First-principles data

compound & space group & functional & result \\
\hline
SnGe5Se5Te & No. 156 & DFT (LDA) & volume of the conventional unit cell 275.5 Å³; number of atoms in the cell 12 \\
Au2InSb & No. 123 & DFT-PBEsol & cell volume V (4 atoms) 83.36 Å³ \\
Ca4P6N12Se & No. 217 & DFT-r2SCAN & cell volume V (Z = 2) 658.7 Å³; volume per atom 14.32 Å³ \\
chalcopyrite silver aluminium sulfide & No. 122 & MACE-MPA-0 (machine-learned potential) & volume of the unit cell 348.3 Å³; number of formula units Z 4 \\